DFT results

| formula | system | method | remark | barrier to splitting adsorbed CO by a learned potential, which relaxed the structures [eV] | transition-state energy for splitting CO by a learned potential, which relaxed the structures [eV] | energy of CO's fragments side by side by a learned potential, which relaxed the structures [eV] |
|---|---|---|---|---|---|---|
| Heusler Ni₂MnSn | (110) face | PET-MAD, on structures that it relaxed and DFT didn't | on (110), next to Mn and Ni | 1.19 | -1.41 | -3.30 |